Simulation summary

Compound; Space group; Functional; Ce spin moment [Bohr magnetons]
CeIr2; Fd-3m; MS2; 0.00
CeTe3; Cmcm; revPBE+D3; 0.66